{"compound": "TiCs₂Po₃", "space_group": "Cmcm, orthorhombic", "method": "r²SCAN+rVV10", "energy above hull [meV/atom]": 0.0, "cohesive energy [eV/atom]": 3.21, "density [g/cm³]": 5.88, "formation energy with spin-orbit coupling [eV/atom]": -0.830}
{"compound": "V₃ZnO₈", "space_group": "P2₁/m, monoclinic", "method": "r²SCAN+U", "energy above hull [meV/atom]": 37, "density [g/cm³]": 3.78}